First-principles data

| Compound | Symmetry | System | Functional | Result |
|---|---|---|---|---|
| YRhGe | Pnma | neutral germanium-site vacancy, 24-atom host supercell | DFT-r2SCAN | near-Fermi-level density of states (DOS, window half-width ≈ 0.4 eV) 0.537 states/eV per atom |
| Pb3ZnS2Se2 | R3m | - | DFT-HSE06 | calculated band gap 0.5 eV |